At the r2SCAN+rVV10 with HSE06 band edges level, Sb on Al's site in InAlSb2 [I-42d] shows a zero phonon line (hole capture at charge 0) of 0.81 eV and a relaxation energy (hole capture at charge 0) of 0.80 eV.
According to DD-RSH-CAM, W substituting for Ta in Li2TaNbO6 [No. 146] has a zero phonon line (hole capture at charge 0) of 4.61 eV, a relaxation energy (hole capture at charge 0) of 1.12 eV, a mean phonon energy (hole capture at charge 0) of 90 meV, a lower bound on the Huang Rhys factor (hole capture at charge 0) of 12.5, a classical barrier to nonradiative capture (hole capture at charge 0) of 2.74 eV and an emission peak if radiative (hole capture at charge 0) of 3.50 eV.